First-principles data

r²SCAN+U run on NiMn₂SbO₆ in P1 finished: total magnetic moment per formula unit = 7.0 μB
r²SCAN+rVV10 run on Fe2Co3Pd in P4mm (remark: another spin order may be lower) finished: net magnetic moment = 12.02 μB per formula unit
DFT-r2SCAN run on V₂N (divanadium nitride) in P4₂/mnm (remark: the magnetic order is undecided) finished: net magnetic moment = 0.00 μB/formula unit
DFT-PBEsol run on Ta₂Ti₃C₂N₃ in P3m1 finished: net moment per formula unit = 0.02 μB
DFT-PBEsol run on Zr₁₅GeO₃₂ in P1 finished: total magnetization per formula unit = 0.00 μ_B
WC run on NbMoV₂S₈ in Pmmm (remark: doubtful) finished: magnetic moment per formula unit = 0.39 μB
DFT-r2SCAN run on VNi4P2 in P42/mnm finished: net magnetic moment = 0.00 μB/formula unit
DFT-PBE run on W₃BP₂ in Amm2 finished: magnetic moment = 0.00 μB per formula unit
DFT-r2SCAN run on TiMn5Co6 in Immm finished: M_tot = 21.34 μB per formula unit
DFT-r2SCAN run on Ta2CoNi4 in C2/m finished: net moment per formula unit = 0.00 μB
DFT-r2SCAN run on Li₂PdGa in F4̄3m finished: magnetic moment = 0.00 μB/formula unit
DFT-r2SCAN run on VWN₃ in P2₁2₁2 (remark: the magnetic order is undecided) finished: magnetic moment = 0.73 μB/formula unit
DFT-PBE run on BaIr₂B₂ in Fddd finished: net magnetic moment = 0.00 μB per formula unit
DFT-PBE run on Li₂Pd₂Sn in R3̄m finished: total magnetic moment = 0.00 μB/formula unit
r²SCAN+rVV10 run on HgP₂N₄ in I4̄ finished: net magnetic moment = 0.00 μB/formula unit
r²SCAN+rVV10 run on Co₃In₃P₄ in Pmn2₁ (remark: the magnetic order is undecided) finished: magnetic moment per formula unit = 0.2 μB